First-principles data

Within PBE, CrZr2CN2 (space group P-3m1) is found to have a conventional cell volume of 67.84 Å³, a number of formula units Z of 1 and a volume per atom of 11.31 Å³. the zirconium sulfide Zr3S2 (space group R32) was studied in r²SCAN, where its conventional cell volume (hexagonal axes, Z = 3) equals 303.4 Å³. Within r²SCAN, SrAlSi (space group P63/mmc) is found to have a conventional cell volume (18 atoms) of 448.7 Å³ and a volume per atom of 24.93 Å³. Within r²SCAN, the Li-Ag-Hg compound Li3AgHg (space group C2/c) is found to have a conventional cell volume (20 atoms) of 334.8 Å³. wurtzite-derived MoZn3N4 was studied in PET-OMat-S (machine-learned potential), where its conventional cell volume (16 atoms) equals 199.7 Å³. the zinc scandium indium nitride ZnSc2InN (space group P4/mmm) was studied in HSE06, where its conventional cell volume equals 84.06 Å³, its number of formula units Z equals 1 and its volume per atom equals 16.81 Å³. Within PET-OMat-S (machine-learned potential), the palladium gold germanide PdAuGe2 (space group Pmn21) is found to have a conventional cell volume (Z = 2) of 144.2 Å³. AlB7P8 (space group P-6m2) was studied in GFN1-xTB (tight binding), where its conventional cell volume (16 atoms) equals 274.5 Å³ and its volume per atom equals 17.15 Å³. Within r²SCAN, the Sr-Ca-Zn compound SrCa5Zn4 (space group P4/mmm) is found to have a conventional cell volume of 288.0 Å³ and a number of formula units Z of 1. the V-Co compound V4Co5 (space group I4/mmm) was studied in PET-OMat-S (machine-learned potential), where its conventional cell volume (18 atoms) equals 207.8 Å³ and its volume per atom equals 11.54 Å³. Within PBEsol, the potassium gold zirconium telluride K2Au2ZrTe4 (space group C222) is found to have a conventional cell volume of 566.2 Å³ and a number of formula units Z of 2. the lithium uranium oxide Li3UO4 (space group I4/mmm) was studied in r²SCAN, where its conventional cell volume equals 167.0 Å³ and its number of atoms in the cell equals 16.